Calculated properties

Y2TiN3 (Cmmm); MACE-MPA-0 (machine-learned potential) (remark: without LO-TO splitting); highest phonon wavenumber at q = 0 (without LO–TO splitting) 554 cm⁻¹
tetragonal YAg6Ge2 (P4/mmm); r2SCAN; density of states at the Fermi level 0.31 per eV per atom